We ran r²SCAN on Al3La2MgZn4 (No. 115) and found that its imaginary part of the dielectric constant due to interband transitions at 0.5 eV is 51, its imaginary part of the dielectric constant due to interband transitions at 0.75 eV is 26, its imaginary part of the dielectric constant due to interband transitions at 1 eV is 22, its imaginary part of the dielectric constant due to interband transitions at 1.25 eV is 25, its imaginary part of the dielectric constant due to interband transitions at 1.5 eV is 24 and its imaginary part of the dielectric constant due to interband transitions at 2 eV is 25.
We ran r²SCAN on CoSi (P21/c) and found that its imaginary part of the dielectric constant due to interband transitions at 0.5 eV is 7.9, its imaginary part of the dielectric constant due to interband transitions at 0.75 eV is 19, its imaginary part of the dielectric constant due to interband transitions at 1 eV is 35, its imaginary part of the dielectric constant due to interband transitions at 1.25 eV is 27, its imaginary part of the dielectric constant due to interband transitions at 1.5 eV is 21 and its imaginary part of the dielectric constant due to interband transitions at 2 eV is 21.
We ran r²SCAN on AuInPdSc (No. 216) and found that its imaginary part of the dielectric constant due to interband transitions at 0.5 eV is 87, its imaginary part of the dielectric constant due to interband transitions at 0.75 eV is 27, its imaginary part of the dielectric constant due to interband transitions at 1 eV is 35, its imaginary part of the dielectric constant due to interband transitions at 1.25 eV is 27, its imaginary part of the dielectric constant due to interband transitions at 1.5 eV is 13 and its imaginary part of the dielectric constant due to interband transitions at 2 eV is 6.3.
We ran r²SCAN on B4NbTi (No. 71) and found that its imaginary part of the dielectric constant due to interband transitions at 0.5 eV is 46, its imaginary part of the dielectric constant due to interband transitions at 0.75 eV is 33, its imaginary part of the dielectric constant due to interband transitions at 1 eV is 27, its imaginary part of the dielectric constant due to interband transitions at 1.25 eV is 22, its imaginary part of the dielectric constant due to interband transitions at 1.5 eV is 19 and its imaginary part of the dielectric constant due to interband transitions at 2 eV is 15.
When Ge3Nb4W (No. 140) is calculated with r²SCAN, the imaginary part of the dielectric constant due to interband transitions at 3 eV is 18 and the imaginary part of the dielectric constant due to interband transitions at 5 eV is 13.
When CaGe2Pd4Y (No. 187) is calculated with r²SCAN, the imaginary part of the dielectric constant due to interband transitions at 3 eV is 7.0 and the imaginary part of the dielectric constant due to interband transitions at 5 eV is 6.5.
We ran r²SCAN on Ge2Ru2Sm3 (No. 57) and found that its imaginary part of the dielectric constant due to interband transitions at 0.5 eV is 58, its imaginary part of the dielectric constant due to interband transitions at 0.75 eV is 40, its imaginary part of the dielectric constant due to interband transitions at 1 eV is 36, its imaginary part of the dielectric constant due to interband transitions at 1.25 eV is 32, its imaginary part of the dielectric constant due to interband transitions at 1.5 eV is 29 and its imaginary part of the dielectric constant due to interband transitions at 2 eV is 22.
We ran r²SCAN+rVV10 on Ca2LaSrTe4 (No. 10) and found that its imaginary part of the dielectric constant due to interband transitions at 0.5 eV is 0.11, its imaginary part of the dielectric constant due to interband transitions at 0.75 eV is 0.80, its imaginary part of the dielectric constant due to interband transitions at 1 eV is 1.1, its imaginary part of the dielectric constant due to interband transitions at 1.25 eV is 1.5, its imaginary part of the dielectric constant due to interband transitions at 1.5 eV is 1.1 and its imaginary part of the dielectric constant due to interband transitions at 2 eV is 0.46.
When BiHf2Pd9 (No. 123) is calculated with r²SCAN, the imaginary part of the dielectric constant due to interband transitions at 0.5 eV is 26, the imaginary part of the dielectric constant due to interband transitions at 0.75 eV is 33, the imaginary part of the dielectric constant due to interband transitions at 1 eV is 25, the imaginary part of the dielectric constant due to interband transitions at 1.25 eV is 28, the imaginary part of the dielectric constant due to interband transitions at 1.5 eV is 29 and the imaginary part of the dielectric constant due to interband transitions at 2 eV is 30.
We ran r²SCAN on AuNi4Zn3 (No. 51) and found that its imaginary part of the dielectric constant due to interband transitions at 0.5 eV is 83, its imaginary part of the dielectric constant due to interband transitions at 0.75 eV is 45, its imaginary part of the dielectric constant due to interband transitions at 1 eV is 35, its imaginary part of the dielectric constant due to interband transitions at 1.25 eV is 30, its imaginary part of the dielectric constant due to interband transitions at 1.5 eV is 24 and its imaginary part of the dielectric constant due to interband transitions at 2 eV is 16.
When ZrCrSi (P4/nmm) is calculated with r²SCAN, the imaginary part of the dielectric constant due to interband transitions at 3 eV is 13 and the imaginary part of the dielectric constant due to interband transitions at 5 eV is 9.4.
When RhRu2Y4 (No. 166) is calculated with r²SCAN, the imaginary part of the dielectric constant due to interband transitions at 3 eV is 12 and the imaginary part of the dielectric constant due to interband transitions at 5 eV is 10.